First-principles data

With PBEsol, we obtain for monoclinic Ba3Ca3SSe5 in Cm a cell volume (Z = 2) of 706.0 Å³.
Calculations on cubic copper palladium selenide (CuPd4Se8) in F-43m with r²SCAN yield a cell volume (Z = 4) of 1129 Å³.
With r²SCAN, we obtain for tetragonal barium zinc nitride (Ba2ZnN2) in I4/mmm a volume of the unit cell (10 atoms) of 225.2 Å³ and a volume per atom of 22.52 Å³.
With PET-MAD-S 1.6 (machine-learned potential), we obtain for monoclinic zirconium tantalum tin sulfide (ZrTaSn2S8) in C2/m a unit cell volume (24 atoms) of 567.7 Å³.
With r²SCAN, we obtain for cubic LaZn3 intermetallic in Pm-3m a unit cell volume of 87.60 Å³, a number of formula units Z of 1 and a volume per atom of 21.90 Å³.
Calculations on tetragonal lithium copper bromide (LiCuBr2) in P-4m2 with SevenNet-l3i5+D3(BJ) (machine-learned potential) yield a unit cell volume of 86.34 Å³ and a number of formula units Z of 1.
Calculations on TaZr3C2N2 in Cmmm with PET-OMAD-S (machine-learned potential) yield a cell volume V (Z = 2) of 188.4 Å³.
With r²SCAN+SOC, we obtain for trigonal B3P2Sb in P3m1 a unit cell volume (Z = 2) of 165.0 Å³.
With r²SCAN+rVV10, we obtain for monoclinic hafnium tungsten chloride (HfW3Cl10) in C2/m a unit-cell volume (Z = 4) of 1518 Å³.
With r²SCAN+rVV10, we obtain for triclinic AsF in P1 a unit cell volume of 1379 Å³ and a number of formula units Z of 36.
Calculations on monoclinic rubidium calcium zinc selenide (Rb2CaZn2Se4) in C2/m with r²SCAN yield a volume of the unit cell of 507.2 Å³ and a number of formula units Z of 2.
With HSE06, we obtain for cubic magnesium indium nitride (Mg6In2N) in Fm-3m a cell volume of 697.2 Å³, a number of formula units Z of 4 and a volume per atom of 19.37 Å³.
With r²SCAN, we obtain for Au3VTe4 in P-43m a conventional cell volume of 244.4 Å³ and a number of formula units Z of 1.
With r²SCAN+D3(BJ)-ATM, we obtain for orthorhombic aluminum niobium oxide (AlNbO4) in Pbcn a cell volume V (Z = 4) of 239.7 Å³.
With r²SCAN, we obtain for hexagonal N3NaSi2 in P61 a unit cell volume (36 atoms) of 373.0 Å³.
Calculations on orthorhombic CoGeNiSi in Pmc21 with LDA yield a unit-cell volume of 96.10 Å³ and a number of atoms in the cell of 8.
With SevenNet-l3i5 (machine-learned potential), we obtain for ZrTi2Cr2N5 in R3m a volume of the conventional unit cell (hexagonal axes, 30 atoms) of 291.6 Å³ and a volume per atom of 9.721 Å³.
Calculations on RbLi2I3 in Pmn21 with r²SCAN+rVV10 yield a conventional cell volume of 457.8 Å³ and a number of atoms in the cell of 12.
Calculations on orthorhombic Al4As3InSb2 in Imm2 with r²SCAN yield a cell volume V of 530.1 Å³, a number of formula units Z of 2 and a volume per atom of 26.50 Å³.
Calculations on TeSe2 in C2 with PBE+D3(BJ) (remark: doubtful: it relaxed to a cell whose proportions differ from the given one's by over 8%) yield a cell volume of 158.3 Å³, a number of atoms in the cell of 6 and a volume per atom of 26.39 Å³.
With PBE+D3(BJ), we obtain for BaInBO3F2 in P-62c a conventional cell volume of 220.8 Å³ and a number of atoms in the cell of 16.
With PET-OMat-S (machine-learned potential), we obtain for Mg3HgS4 in Pmm2 a unit-cell volume of 191.9 Å³, a number of formula units Z of 1 and a volume per atom of 23.98 Å³.
With SevenNet-l3i5 (machine-learned potential), we obtain for cubic BaTiO3 in Pm-3m a cell volume of 65.68 Å³ and a number of atoms in the cell of 5.
Calculations on InAlO2 in R-3m with r²SCAN yield a cell volume V (hexagonal axes, 12 atoms) of 138.5 Å³.